DFT results

orthorhombic Zn7P10 in Fdd2, #43, carbon atom occupying a phosphorus lattice site, site 16b at 0.05 0.37 0.6, in the growth that favours it most
functional: r²SCAN with HSE06 band edges
remark: further charges may be stable
formation energy (charge -1, Fermi level at VBM): 2.70 eV